Simulation summary

- K4Pb9 intermetallic (No. 11): r2SCAN with spin–orbit coupling energy separation of the spin-split valence bands 0.00 meV, spin-splitting coefficient α_VB 0.00 eV Å, spin-splitting energy ΔE (CB) 0.00 meV, spin-splitting coefficient α_CB 0.00 eV Å
- C10H10O7 (No. 2): r2SCAN with spin–orbit coupling energy separation of the spin-split valence bands 0.00 meV, spin-splitting coefficient α_VB 0.00 eV Å, spin-splitting energy ΔE (CB) 0.00 meV, spin-splitting coefficient α_CB 0.00 eV Å
- sodium hydroxide (No. 57): r2SCAN with spin–orbit coupling energy separation of the spin-split valence bands 0.00 meV, spin-splitting coefficient α_VB 0.00 eV Å, spin-splitting energy ΔE (CB) 0.00 meV, spin-splitting coefficient α_CB 0.00 eV Å
- K2Mg(SO4)2·6H2O (P21/c): r2SCAN with spin–orbit coupling energy separation of the spin-split valence bands 0.00 meV, spin-splitting coefficient α_VB 0.00 eV Å, spin-splitting energy ΔE (CB) 0.00 meV, spin-splitting coefficient α_CB 0.00 eV Å
- C17H9F4N (No. 2): r2SCAN with spin–orbit coupling energy separation of the spin-split valence bands 0.00 meV, spin-splitting coefficient α_VB 0.00 eV Å, spin-splitting energy ΔE (CB) 0.00 meV, spin-splitting coefficient α_CB 0.00 eV Å
- TlGaAl2Cl8 (thallium gallium aluminum chloride) (No. 164): r2SCAN with spin–orbit coupling energy separation of the spin-split valence bands 0.00 meV, spin-splitting coefficient α_VB 0.00 eV Å, spin-splitting energy ΔE (CB) 0.00 meV, spin-splitting coefficient α_CB 0.00 eV Å
- C13H9ClF5N (Pc): r2SCAN with spin–orbit coupling energy separation of the spin-split valence bands 4 meV, spin-splitting energy ΔE (CB) 0.00 meV
- InSbI4 (C2/m): r2SCAN with spin–orbit coupling energy separation of the spin-split valence bands 0.00 meV, spin-splitting coefficient α_VB 0.00 eV Å, spin-splitting energy ΔE (CB) 0.00 meV, spin-splitting coefficient α_CB 0.00 eV Å
- cubic Cs3Sb (Fm-3m): r2SCAN with spin–orbit coupling energy separation of the spin-split valence bands 0.00 meV, spin-splitting coefficient α_VB 0.00 eV Å, spin-splitting energy ΔE (CB) 0.00 meV, spin-splitting coefficient α_CB 0.00 eV Å
- NaYRuH6 (sodium yttrium ruthenium hydride) (No. 216): r2SCAN with spin–orbit coupling energy separation of the spin-split valence bands 80 meV, spin-splitting energy ΔE (CB) 0.00 meV, spin-splitting coefficient α_CB 0.07 eV Å
- CsK3Ag2Sb2 (cesium potassium silver antimonide) (No. 6): r2SCAN with spin–orbit coupling energy separation of the spin-split valence bands 180 meV, spin-splitting coefficient α_VB 1.2 eV Å, spin-splitting energy ΔE (CB) 0.00 meV, spin-splitting coefficient α_CB 0.12 eV Å
- P4O7S (No. 2): r2SCAN with spin–orbit coupling energy separation of the spin-split valence bands 0.00 meV, spin-splitting coefficient α_VB 0.00 eV Å, spin-splitting energy ΔE (CB) 0.00 meV, spin-splitting coefficient α_CB 0.00 eV Å
- sodium orthostannate (No. 2): r2SCAN with spin–orbit coupling energy separation of the spin-split valence bands 0.00 meV, spin-splitting coefficient α_VB 0.00 eV Å, spin-splitting energy ΔE (CB) 0.00 meV, spin-splitting coefficient α_CB 0.00 eV Å
- Sr3LaNb3O12 (R3): r2SCAN with spin–orbit coupling energy separation of the spin-split valence bands 0.00 meV, spin-splitting energy ΔE (CB) 0.00 meV, spin-splitting coefficient α_CB 0.10 eV Å
- Rb3KAg2H6 (rubidium potassium silver hydride) (No. 164): r2SCAN with spin–orbit coupling energy separation of the spin-split valence bands 0.00 meV, spin-splitting coefficient α_VB 0.00 eV Å, spin-splitting energy ΔE (CB) 0.00 meV, spin-splitting coefficient α_CB 0.00 eV Å
- Y2MgS4 (Pnma): r2SCAN with spin–orbit coupling energy separation of the spin-split valence bands 0.00 meV, spin-splitting coefficient α_VB 0.00 eV Å, spin-splitting energy ΔE (CB) 0.00 meV, spin-splitting coefficient α_CB 0.00 eV Å
- Ba3SnTe4 (barium tin telluride) (No. 123): r2SCAN with spin–orbit coupling energy separation of the spin-split valence bands 0.00 meV, spin-splitting coefficient α_VB 0.00 eV Å, spin-splitting energy ΔE (CB) 0.00 meV, spin-splitting coefficient α_CB 0.00 eV Å
- BaAuTeF (No. 129): r2SCAN with spin–orbit coupling energy separation of the spin-split valence bands 0.00 meV, spin-splitting coefficient α_VB 0.00 eV Å, spin-splitting energy ΔE (CB) 0.00 meV, spin-splitting coefficient α_CB 0.00 eV Å
- C13H17ClN4O3 (P-1): r2SCAN with spin–orbit coupling energy separation of the spin-split valence bands 0.00 meV, spin-splitting coefficient α_VB 0.00 eV Å, spin-splitting energy ΔE (CB) 0.00 meV, spin-splitting coefficient α_CB 0.00 eV Å
- HgGe(PO4)2 (No. 12): r2SCAN with spin–orbit coupling energy separation of the spin-split valence bands 0.00 meV, spin-splitting coefficient α_VB 0.00 eV Å, spin-splitting energy ΔE (CB) 0.00 meV, spin-splitting coefficient α_CB 0.00 eV Å
- CaYAuTe3 (calcium yttrium gold telluride) (No. 62): r2SCAN with spin–orbit coupling energy separation of the spin-split valence bands 0.00 meV, spin-splitting coefficient α_VB 0.00 eV Å, spin-splitting energy ΔE (CB) 0.00 meV, spin-splitting coefficient α_CB 0.00 eV Å
- C6H15F4NS (No. 2): r2SCAN with spin–orbit coupling energy separation of the spin-split valence bands 0.00 meV, spin-splitting coefficient α_VB 0.00 eV Å, spin-splitting energy ΔE (CB) 0.00 meV, spin-splitting coefficient α_CB 0.00 eV Å
- Cs3AcTa2O8 (cesium actinium tantalum oxide) (No. 164): r2SCAN with spin–orbit coupling energy separation of the spin-split valence bands 0.00 meV, spin-splitting coefficient α_VB 0.00 eV Å, spin-splitting energy ΔE (CB) 0.00 meV, spin-splitting coefficient α_CB 0.00 eV Å
- C14H15FN2O2S (No. 2): r2SCAN with spin–orbit coupling energy separation of the spin-split valence bands 0.00 meV, spin-splitting coefficient α_VB 0.00 eV Å, spin-splitting energy ΔE (CB) 0.00 meV, spin-splitting coefficient α_CB 0.00 eV Å